Simulation summary

crystal	space group	case	expt.	method	remark	result
Al3CrO6	No. 163	-	-	r2SCAN+U	-	modulus of rigidity (G) 146 GPa; Young modulus 365 GPa
Ag2VO2(AsO4)	No. 2	Mo incorporated on the vanadium sublattice (Mo_V)	-	HSE06 hybrid DFT	-	E(0/+) - E_VBM 1.57 eV; E_CBM - E(0/+) 1.34 eV
TlCoF5	C2/c	-	-	r2SCAN+U	-	atomic volume 14.4 Å³ per atom
Mo2Cr3Fe	No. 166	-	-	r2SCAN meta-GGA	without LO-TO splitting	top zone-centre optical mode 381 1/cm
ZnSeTe (Te fraction 0.1875)/Ge heterojunction, coherently strained to (110)-oriented Ge	-	-	-	HSE06 with spin–orbit coupling	this method failed a lab check: barrier for electrons	CBM of Ge relative to ZnSe0.8125Te0.1875 -0.140 eV
CdIn2Se4	I-42m	-	CdIn2Se4 (tetragonal pseudocubic, P-42m): density 5.54 g/cm³	r2SCAN+rVV10	-	E above hull 0.0 meV per atom; crystal binding energy relative to isolated atoms 3.20 eV/atom; crystallographic density Dx 5.48 g/cm³
CaNbO3	No. 140	-	-	AM05	doubtful: it includes the strain energy of another functional's geometry	ΔHf -2.96 eV/atom
Ti2CoRh	P4/mmm	-	-	r2SCAN meta-GGA	-	imaginary part of the interband dielectric function at 0.5 eV 48; imaginary part of the interband dielectric function at 0.75 eV 39; imaginary part of the interband dielectric function at 1 eV 29; imaginary part of the interband dielectric function at 1.25 eV 22; imaginary part of the interband dielectric function at 1.5 eV 16; imaginary part of the interband dielectric function at 2 eV 18
Co3Ga	No. 194	-	-	r2SCAN meta-GGA	-	hyperbolic bandwidth 0.00 eV; mean interband ε″ (800–2500 nm) 39
CeCo4B	No. 191	-	-	r2SCAN meta-GGA	-	PDOS(EF) of cerium 5d orbitals per eV per atom of Ce 0.52; PDOS(EF) of cerium 4f orbitals per eV per atom of Ce 1.17; PDOS(EF) of cobalt 3d orbitals per eV per atom of Co 0.70; PDOS(EF) of boron 2p orbitals per eV per atom of B 0.20
Ba4SeTe3	No. 47	-	-	DFT (PBEsol)	-	bulk modulus K 34 GPa
P-4m2 HgCdTe2(112) [zincblende (110)] on P63/mmc BaAgSb(10-12)	-	-	-	r2SCAN+rVV10	-	work of interfacial separation 0.861 J m⁻²; minimum interfacial distance 2.63 Å; interface dipole (ID) 1.09 eV
La2Co2Cu	No. 71	-	-	r2SCAN meta-GGA	-	Neel temperature 491 K; magnetic transition temperature (MFA) 980 K; asymptotic Curie temperature 720 K; bandwidth of the spin-wave dispersion 842 meV; maximum spin-wave velocity 55 km/s
Zr4AuGe	P4/mcc	-	-	r2SCAN meta-GGA	-	Fermi-level DOS including spin-orbit effects 0.95 per eV per atom
HfPdPtCu	I-4m2	-	-	r2SCAN meta-GGA	-	color coordinate L* 76; CIELAB a* 2; colour coordinate b* -3; C* 4
PtS2	No. 164	temperature: 600, bands: hse06, carriers: holes, doping: 19	-	strained cells' levels (r2SCAN, without spin-orbit coupling)	-	DP constant for holes 4.4 eV